{"compound": "olivine-type cadmium orthogermanate", "method": "r²SCAN", "mean Cd Bader volume [Å^3]": 15.0, "mean Ge Bader volume [Å^3]": 8.3, "mean O Bader volume [Å^3]": 14.5}
{"compound": "WCrAl₂", "space_group": "P4mm, tetragonal", "method": "r²SCAN", "mean W Bader volume [Å^3]": 22.0, "mean Cr Bader volume [Å^3]": 13.2, "mean Al Bader volume [Å^3]": 10.6}
{"compound": "Y₂PdCu₃", "space_group": "Pmm2, orthorhombic", "method": "r²SCAN", "mean Y Bader volume [Å^3]": 15.6, "mean Pd Bader volume [Å^3]": 24.0, "mean Cu Bader volume [Å^3]": 19.0}
{"compound": "Ba₃Sr₅Cu₆Co₂O₂₄", "space_group": "Cm, monoclinic", "method": "r²SCAN", "mean Ba Bader volume [Å^3]": 20.0, "mean Sr Bader volume [Å^3]": 15.1, "mean Cu Bader volume [Å^3]": 7.4, "mean Co Bader volume [Å^3]": 6.7, "mean O Bader volume [Å^3]": 11.6}
{"compound": "YW₂Fe₁₀", "space_group": "Immm, orthorhombic", "method": "r²SCAN", "mean Y Bader volume [Å^3]": 14.2, "mean W Bader volume [Å^3]": 16.8, "mean Fe Bader volume [Å^3]": 13.0}
{"compound": "Au₂ZnIn", "space_group": "Pmmn, orthorhombic", "method": "r²SCAN", "mean Au Bader volume [Å^3]": 23.2, "mean Zn Bader volume [Å^3]": 13.7, "mean In Bader volume [Å^3]": 19.3}
{"compound": "ScHfAu", "space_group": "C2/m, monoclinic", "method": "r²SCAN", "mean Sc Bader volume [Å^3]": 11.9, "mean Hf Bader volume [Å^3]": 21.5, "mean Au Bader volume [Å^3]": 28.5}
{"compound": "C₁₀H₁₂N₂O₅", "space_group": "P2₁, monoclinic", "method": "r²SCAN+rVV10", "mean C Bader volume [Å^3]": 6.9, "mean H Bader volume [Å^3]": 4.9, "mean O Bader volume [Å^3]": 15.9, "mean N Bader volume [Å^3]": 12.5}
{"compound": "Nb₂FeIr₅", "space_group": "Amm2, orthorhombic", "method": "r²SCAN", "mean Nb Bader volume [Å^3]": 11.5, "mean Fe Bader volume [Å^3]": 10.6, "mean Ir Bader volume [Å^3]": 16.7}
{"compound": "CaIn₄Ga₂", "space_group": "Cmmm, orthorhombic", "method": "r²SCAN", "mean Ca Bader volume [Å^3]": 16.7, "mean In Bader volume [Å^3]": 26.0, "mean Ga Bader volume [Å^3]": 26.1}
{"compound": "Sr₅Pd₂Au", "space_group": "I4/mcm, tetragonal", "method": "r²SCAN", "mean Sr Bader volume [Å^3]": 24.2, "mean Pd Bader volume [Å^3]": 38.4, "mean Au Bader volume [Å^3]": 55.5}
{"compound": "Ti₄TaFe", "space_group": "C2/m, monoclinic", "method": "r²SCAN", "mean Ti Bader volume [Å^3]": 12.4, "mean Ta Bader volume [Å^3]": 24.1, "mean Fe Bader volume [Å^3]": 20.9}
{"compound": "Y₈CoIn₃", "space_group": "P6₃mc, hexagonal", "method": "r²SCAN", "mean Y Bader volume [Å^3]": 20.0, "mean Co Bader volume [Å^3]": 36.8, "mean In Bader volume [Å^3]": 44.5}
{"compound": "double perovskite Ba₂CaIrO₆", "method": "r²SCAN", "mean Ba Bader volume [Å^3]": 22.9, "mean Ca Bader volume [Å^3]": 10.6, "mean Ir Bader volume [Å^3]": 10.2, "mean O Bader volume [Å^3]": 13.3}
{"compound": "TlCaIO6", "space_group": "P-31c", "method": "r²SCAN", "mean Tl Bader volume [Å^3]": 16.0, "mean Ca Bader volume [Å^3]": 12.6, "mean I Bader volume [Å^3]": 8.4, "mean O Bader volume [Å^3]": 14.8}
{"compound": "La₂ScRh₃As₄", "space_group": "P4̄m2, tetragonal", "method": "r²SCAN", "mean La Bader volume [Å^3]": 21.6, "mean Sc Bader volume [Å^3]": 11.5, "mean Rh Bader volume [Å^3]": 20.0, "mean As Bader volume [Å^3]": 20.7}
{"compound": "MgFe₄(PO₄)₄", "space_group": "P1, triclinic", "method": "r²SCAN+U", "mean Mg Bader volume [Å^3]": 5.5, "mean Fe Bader volume [Å^3]": 11.1, "mean P Bader volume [Å^3]": 2.8, "mean O Bader volume [Å^3]": 17.7}
{"compound": "Sr₂MnPd₄As₃", "space_group": "P4̄m2, tetragonal", "method": "r²SCAN", "mean Sr Bader volume [Å^3]": 18.1, "mean Mn Bader volume [Å^3]": 14.4, "mean Pd Bader volume [Å^3]": 20.9, "mean As Bader volume [Å^3]": 21.4}
{"compound": "Hf₂TiInB", "space_group": "P4/mmm, tetragonal", "method": "r²SCAN", "mean Hf Bader volume [Å^3]": 16.2, "mean Ti Bader volume [Å^3]": 12.2, "mean In Bader volume [Å^3]": 30.3, "mean B Bader volume [Å^3]": 16.6}
{"compound": "Sr₄GeS₅", "space_group": "I4, tetragonal", "method": "r²SCAN+rVV10", "mean Sr Bader volume [Å^3]": 18.7, "mean Ge Bader volume [Å^3]": 20.5, "mean S Bader volume [Å^3]": 33.4}
{"compound": "RbPaWO₆", "space_group": "Imma, orthorhombic", "method": "r²SCAN", "mean Rb Bader volume [Å^3]": 31.5, "mean Pa Bader volume [Å^3]": 15.9, "mean W Bader volume [Å^3]": 8.6, "mean O Bader volume [Å^3]": 16.7}
{"compound": "Ca₂Pd₂As", "space_group": "Immm, orthorhombic", "method": "r²SCAN", "mean Ca Bader volume [Å^3]": 14.0, "mean Pd Bader volume [Å^3]": 24.6, "mean As Bader volume [Å^3]": 27.2}
{"compound": "LaAgZn₃", "space_group": "Cmcm, orthorhombic", "method": "r²SCAN", "mean La Bader volume [Å^3]": 23.6, "mean Ag Bader volume [Å^3]": 23.0, "mean Zn Bader volume [Å^3]": 18.1}
{"compound": "RbPH", "space_group": "P1, triclinic", "method": "r²SCAN+rVV10", "mean Rb Bader volume [Å^3]": 30.1, "mean P Bader volume [Å^3]": 34.9, "mean H Bader volume [Å^3]": 11.4}
{"compound": "Au₁₂In₅Si₂", "space_group": "C2/m, monoclinic", "method": "r²SCAN", "mean Au Bader volume [Å^3]": 21.5, "mean In Bader volume [Å^3]": 17.8, "mean Si Bader volume [Å^3]": 11.6}
{"compound": "NaIrF₆", "space_group": "C2/m, monoclinic", "method": "r²SCAN", "mean Na Bader volume [Å^3]": 8.3, "mean Ir Bader volume [Å^3]": 11.0, "mean F Bader volume [Å^3]": 16.4}
{"compound": "NaSb(SO4)2", "space_group": "C2/m", "method": "r²SCAN", "mean Na Bader volume [Å^3]": 8.8, "mean Sb Bader volume [Å^3]": 15.9, "mean S Bader volume [Å^3]": 3.7, "mean O Bader volume [Å^3]": 16.5}
{"compound": "CoPt₃Sb₈", "space_group": "R3̄, rhombohedral", "method": "r²SCAN", "mean Co Bader volume [Å^3]": 13.9, "mean Pt Bader volume [Å^3]": 22.7, "mean Sb Bader volume [Å^3]": 23.1}
{"compound": "Cs4Pu3Si4O17", "space_group": "P1", "method": "r²SCAN+U", "mean Cs Bader volume [Å^3]": 35.6, "mean Pu Bader volume [Å^3]": 15.5, "mean Si Bader volume [Å^3]": 2.8, "mean O Bader volume [Å^3]": 17.0}
{"compound": "C18H13BrSe", "space_group": "P-1", "method": "r²SCAN+rVV10", "mean C Bader volume [Å^3]": 10.6, "mean H Bader volume [Å^3]": 6.6, "mean Se Bader volume [Å^3]": 28.7, "mean Br Bader volume [Å^3]": 32.9}
{"compound": "Sr₂PtAuP₂", "space_group": "P6̄m2, hexagonal", "method": "r²SCAN", "mean Sr Bader volume [Å^3]": 18.2, "mean Pt Bader volume [Å^3]": 26.3, "mean Au Bader volume [Å^3]": 26.1, "mean P Bader volume [Å^3]": 23.2}
{"compound": "C5H4CuN2O4", "space_group": "P21/c", "method": "r²SCAN+rVV10", "mean Cu Bader volume [Å^3]": 9.7, "mean C Bader volume [Å^3]": 7.9, "mean O Bader volume [Å^3]": 14.8, "mean N Bader volume [Å^3]": 14.4, "mean H Bader volume [Å^3]": 4.7}